{"formula": "Ti3FePd12", "sg": "P4/mmm", "xc": "r2SCAN", "volume [Å³ per atom]": 14.7}
{"formula": "Pd(100) (Fm-3m)/GaSe(0001) (P-6m2)", "xc": "r2SCAN+rVV10", "remark": "this method failed a lab check: work of separation", "work of separation [J/m²]": 1.27}
{"formula": "tetragonal zircon bismuth vanadate", "case": "Fe_V", "xc": "r2SCAN with HSE06 band edges", "remark": "further charges may be stable", "zero phonon line (electron capture at charge +1) [eV]": 2.34, "relaxation energy (electron capture at charge +1) [eV]": 0.81, "mean phonon energy (electron capture at charge +1) [meV]": 76, "lower bound on the Huang Rhys factor (electron capture at charge +1)": 10.6, "classical barrier to nonradiative capture (electron capture at charge +1) [eV]": 0.73, "emission peak if radiative (electron capture at charge +1) [eV]": 1.54}
{"formula": "SrBi3", "sg": "Pm-3m", "xc": "r2SCAN", "plasma energy [eV]": 6.6, "root mean square Fermi speed [×10⁶ m/s]": 1.10, "coupling weighted logarithmic mean phonon energy [meV]": 4.2, "coupling weighted root mean square phonon energy [meV]": 5.3, "lambda times mean square phonon energy [meV²]": 39, "phonon energy below which half of lambda lies [meV]": 3.9}
{"formula": "La2SeF4", "sg": "R-3m", "xc": "r2SCAN", "electron density of states mass [m_e]": 4.3, "effective density of conduction states at 300 K [per cm³]": 2.2e+20, "distance to the next conduction band [eV]": 0.14, "hole mass [m_e]": 1.5, "hole density of states mass [m_e]": 4.2, "effective density of valence states at 300 K [per cm³]": 2.2e+20}
{"formula": "Cu2GaAlO4", "sg": "Pnnm", "xc": "PBEsol", "remark": "doubtful: two programs disagree under PBEsol", "hole mass (harmonic mean over directions) [m_e]": 5.784}
{"formula": "Gd2Ti4O11", "sg": "C2/c", "xc": "r2SCAN", "nearest neighbours (Ti–O) [Å]": 1.75, "nearest neighbours (Gd–O) [Å]": 2.30}
{"formula": "ScNi", "sg": "Cmcm", "xc": "r2SCAN", "mean surface energy of the equilibrium shape [J/m²]": 1.45, "share of the equilibrium shape on its main form of face [%]": 37, "flatness of the equilibrium shape": 1.08, "elongation of the equilibrium shape": 1.11, "sphericity of the equilibrium shape": 0.92, "formation energy of a 5 nm particle [eV per atom]": -0.246}
{"formula": "LaPdGe2Si", "sg": "I4mm", "case": "+2% biaxial strain in the (100) plane, other dimensions held", "xc": "r2SCAN", "theoretical band gap [eV]": 0.00}
{"formula": "La2ZnAl7", "sg": "P4mm", "xc": "r2SCAN", "mean Bader basin volume (La) [Å³]": 23.7, "mean Bader basin volume (Zn) [Å³]": 24.8, "mean Bader basin volume (Al) [Å³]": 19.2}
{"formula": "Sn3Te4", "sg": "Pm-3m", "xc": "r2SCAN", "volume [Å³ per atom]": 33.2}
{"formula": "Cu2InGaS4", "sg": "I-4", "xc": "r2SCAN + SOC", "remark": "The undoped crystal's own electrons and holes change the coefficient by 10 μV/K or more up to 10¹⁹ per cm³ at 900 K, and the second set's often at heavier doping and lower temperature too. Those values hang on the gap, and on giving electrons and holes the same relaxation time. r2SCAN usually makes a gap too narrow. HSE06 gives these bands a gap of 1.67 eV", "undoped carriers of each sign (600 K) [per cm³]": 1.6e+16, "undoped carriers of each sign (900 K) [per cm³]": 4.4e+17}
{"formula": "Cr5As", "sg": "C2/m", "xc": "r2SCAN", "mean Bader charge (Cr) [e]": 0.23, "mean Bader charge (As) [e]": -1.16}
{"formula": "P2TeS6", "sg": "R3", "xc": "r2SCAN+rVV10 and r2SCAN", "electron Frohlich coupling": 2.51, "electron polaron binding [meV]": 73, "electron polaron mass [m_e]": 3.1, "hole Frohlich coupling": 2.54, "hole polaron binding [meV]": 76, "hole polaron mass [m_e]": 3.4}
{"formula": "silver aluminum selenide (AgAlSe2)", "sg": "R-3m", "xc": "r2SCAN", "bulk over shear modulus": 4.02, "longitudinal sound speed [km/s]": 3.97, "transverse sound speed [km/s]": 1.72, "mean sound speed [km/s]": 1.94, "Debye temperature [K]": 203, "minimum lattice thermal conductivity [W/(m K)]": 0.51}
{"formula": "K2TcBr5Cl", "sg": "I4mm", "xc": "r2SCAN+rVV10", "electron density of states mass [m_e]": 2.7, "effective density of conduction states at 300 K [per cm³]": 1.1e+20, "distance to the next conduction band of its spin [eV]": 0.11, "hole mass [m_e]": 2.1, "hole density of states mass [m_e]": 4.2, "effective density of valence states at 300 K [per cm³]": 2.2e+20}
{"formula": "NaYMg4Se6", "sg": "P-3m1", "case": "temperature: 300, mass of: Na, mass: 39.1", "xc": "Boltzmann equation in PET-MAD, on a structure that the potential relaxed and DFT didn't, with Na's mass set to 39.1", "share of the lattice thermal conductivity that is tunnelling between modes at 300 K by the Boltzmann equation in a learned potential, with one element's mass changed [%]": 2.00, "share of the heat-carrying phonons' scattering that is by four-phonon collisions at 300 K by the Boltzmann equation in a learned potential, with one element's mass changed [%]": 16.0, "free path beyond which half of the heat is carried at 300 K by the Boltzmann equation in a learned potential, with one element's mass changed [nm]": 28.6, "lattice thermal conductivity along a at 300 K by the Boltzmann equation in a learned potential, with one element's mass changed [W/(m K)]": 7.48, "lattice thermal conductivity along b at 300 K by the Boltzmann equation in a learned potential, with one element's mass changed [W/(m K)]": 7.48, "lattice thermal conductivity along c at 300 K by the Boltzmann equation in a learned potential, with one element's mass changed [W/(m K)]": 2.45}
{"formula": "K4V2O3(SO4)4", "sg": "P-1", "xc": "r2SCAN", "hole mass (at 19° from [011]) [m_e]": 46}
{"formula": "CdCl2-type cadmium bromide", "sg": "R-3m", "case": "n-type conduction", "xc": "HSE06 + SOC", "Seebeck coefficient at 300 K (doping 1e+18 per cm³) [μV/K]": -330, "Seebeck coefficient at 300 K (doping 1e+19 per cm³) [μV/K]": -149, "Seebeck coefficient at 300 K (doping 1e+20 per cm³) [μV/K]": -40}
{"formula": "AcNiPuS4", "sg": "P-1", "xc": "r2SCAN", "electron mass (at 6° from b) [m_e]": 2.7, "electron mass (at 13° from [101]) [m_e]": 15, "electron mass (at 23° from [10−1]) [m_e]": 23}
{"formula": "Hg5SSeTe3", "sg": "R3m", "xc": "Stillinger-Weber (force field)", "lowest optical phonon at the zone centre (negative if imaginary) [cm⁻¹]": 22.75}
{"formula": "Hf4BN3", "sg": "Pm-3m", "xc": "r2SCAN", "unscreened plasma energy of free electrons [eV]": 5.73, "lowest plasmon [eV]": 18.94, "plasmonic quality −ε1/ε2 at 633 nm": 0.27, "sunlight absorbed by an opaque piece [%]": 39, "daylight through a 10 nm film [%]": 44, "mean interband ε2 from 800 to 2500 nm": 26}
{"formula": "YMg2Sb2", "sg": "P-3m1", "xc": "r2SCAN+rVV10", "mean Bader charge (Y) [e]": 1.61, "mean Bader charge (Mg) [e]": 1.56, "mean Bader charge (Sb) [e]": -2.37}
{"formula": "In4AlN5", "sg": "I-4m2", "xc": "HSE06", "theoretical band gap [eV]": 1.07}